DFT results

Formula	Symmetry	Theory	Remark	Result
Cs3KO	P63/mmc	PBEsol	-	net moment 0.00 μB/formula unit
yttrium cobalt carbide Y$_2$CoC	Immm, orthorhombic	r²SCAN	-	net magnetic moment 0.00 μB/formula unit
Ba$_3$F$_4$HgS$_2$Se$_2$Sn	C222$_1$, orthorhombic	r²SCAN	-	magnetic moment 0.00 μB/formula unit
triiron silicide	Pm-3n, cubic	PBEsol	-	net magnetic moment per formula unit 6.32 μB
V-Mn-Ru-Pt compound VMnRuPt	Pmmm, orthorhombic	r²SCAN	-	magnetic moment 3.0 μB per formula unit
rhenium aluminum germanide ReAlGe	P4/nmm, tetragonal	r²SCAN	-	total magnetic moment per formula unit 0.00 μB
Ge3SbTe6	P21/m	r²SCAN+rVV10	-	magnetic moment 0.00 μB/formula unit
Ta2ReZn	Fm-3m	PBEsol	-	magnetic moment 0.00 μB/formula unit
lithium uranium oxide Li$_3$UO$_4$	I4/mmm, tetragonal	PBEsol+U	other calculations of this phase find no net moment	magnetic moment 1.00 μB/formula unit
F$_6$H$_8$MoN$_2$	P-3m1, trigonal	r²SCAN+U+rVV10	-	total spin moment 2.00 μB/formula unit
LiAlF4	Cmmm	r²SCAN+rVV10	-	magnetic moment 0.00 μB/formula unit
NiFeF5	C2	r²SCAN+U	-	total magnetic moment 0.00 μB/formula unit